Calculated properties

According to r²SCAN, Ga4Ge2As4H5BrCl4 [P3m1] has a computed Kane energy parameter of the lowest vertical band-to-band transition of 0.54 eV.